L21 Ni₂FeGa, double counting: fixed, bands: r2scan, kelvin: 600 by r2SCAN+DMFT at 600 K with a fixed double counting -> relative DMFT spectral weight of the magnetic ions at the poorer gap edge (taken as 0 for no gap or a gap set by a wide band) 0.00 %, site-averaged persistent magnetic moment μ_Fe in DMFT 2.48 μ_B
La₂PdPtSn₄ (space group Amm2, no. 38) by r2SCAN -> formation energy -0.89 eV per atom
Hf₄TiZn₃ (space group P4/mmm, no. 123) by r2SCAN -> volume per atom 18.4 Å³/atom
TlErS₂ (space group R3̄m, no. 166), temp. 300 K by r2SCAN+rVV10 -> κph 2.0 W/(m·K), isotopically pure lattice thermal conductivity 2.0 W/(m·K), lattice thermal conductivity κL for 100 nm grains 1.6 W/(m·K), phonon thermal diffusivity Dph 1.3 mm²/s, constant-volume volumetric heat capacity ρc_v 1.56 MJ/(m³ K), heat-capacity-weighted relative anharmonic linewidth (% of phonon frequency) 3.9